optB88-vdW gives NiAs-type IrSn (space group P63/mmc) a conventional cell volume (4 atoms) of 82.22 Å³ and a volume per atom of 20.55 Å³.
r2SCAN predicts that half-Heusler ScPtSb has a conventional cell volume (12 atoms) of 256.2 Å³.
LDA gives tetragonal magnesium hydride a conventional cell volume (Z = 2) of 58.24 Å³ and a volume per atom of 9.707 Å³.
HSE06 gives MgCdO₂ (space group I4̄2d) a conventional cell volume of 221.6 Å³, a number of atoms in the cell of 16 and a volume per atom of 13.85 Å³.